{"formula": "Ga3AlN2As2", "sg": "P3m1", "xc": "PET-OMat-S (machine-learned potential)", "lowest zone-center optical phonon frequency (negative if imaginary) [cm-1]": 48.24}
{"formula": "Cs4KSnWO3F9", "sg": "Pm", "xc": "r2SCAN", "magnetic moment [Bohr magnetons per atom]": 0.00}
{"formula": "Mo2RuNi(100) slab", "sg": "I4/mmm", "case": "5.7 Å film", "xc": "r2SCAN", "work function φ [eV]": 4.40}
{"formula": "Cd2Sn2Sb3P", "sg": "C2", "xc": "r2SCAN + spin-orbit coupling", "remark": "The undoped crystal's own electrons and holes change the coefficient by 10 μV/K or more up to 10¹⁸ per cm³ at 300 K, up to 10¹⁹ at 600 K and up to 10²⁰ at 900 K, and the second set's often at heavier doping and lower temperature too. Those values, of which some even have their sign reversed, hang on the gap, and on giving electrons and holes the same relaxation time. r2SCAN usually makes a gap too narrow. HSE06 gives these bands a gap of 0.26 eV", "intrinsic conductivity per unit relaxation time (σ/τ) at room temperature [×10¹⁸ per Ω m s]": 0.24, "intrinsic conductivity per unit relaxation time (σ/τ) at T = 600 K [×10¹⁸ per Ω m s]": 0.84, "intrinsic conductivity per unit relaxation time (σ/τ) at T = 900 K [×10¹⁸ per Ω m s]": 1.7}
{"formula": "C18H14N2O5", "sg": "Cmc21", "xc": "r2SCAN+rVV10", "Vzz(N) [×10²¹ V/m²]": -9.37, "EFG asymmetry parameter η at the N site": 0.42, "size of the N NMR quadrupolar coupling CQ [MHz]": 4.63, "frequency of the uppermost N NQR line [MHz]": 3.96}
{"formula": "SrHfF6", "sg": "P21/c", "xc": "HSE06", "calculated band gap [eV]": 9.48}
{"formula": "Ti2CN", "sg": "R-3m", "xc": "r2SCAN", "average self-force constant of Ti [N/m]": 239, "average self-force constant of C [N/m]": 272, "average self-force constant of N [N/m]": 222}
{"formula": "BiGaO3–NaSbO3 heterointerface, pseudomorphic on LaGaO3(001)", "xc": "a dielectric-dependent hybrid + spin-orbit coupling", "hole barrier from BiGaO3 into NaSbO3 [eV]": 1.70, "calculated energy gap of BiGaO3 [eV]": 3.23, "calculated energy gap of NaSbO3 [eV]": 3.39}
{"formula": "Y3RhAg2", "sg": "P-3m1", "xc": "r2SCAN", "density of states at the Fermi level [per eV per atom]": 0.70}
{"formula": "Ba2SrPbSe4", "sg": "P2/m", "case": "+2.25% biaxial strain in the (001) plane", "xc": "r2SCAN", "lowest zone-center optical phonon frequency (negative if imaginary) [cm-1]": 18.40, "⟨ε∞⟩": 5.955, "static refractive index n(0) averaged over directions": 2.440}
{"formula": "Co2Pd3(10-11) slab", "sg": "R-3m", "case": "4.6 Å film", "xc": "r2SCAN", "work function φ [eV]": 4.85}
{"formula": "BaAg2Te2(001) slab", "sg": "Pnma", "case": "outermost layer Te, subsurface Ag", "xc": "r2SCAN+rVV10", "outward displacement of the outermost Te atoms relative to the slab centre [Å]": 0.09}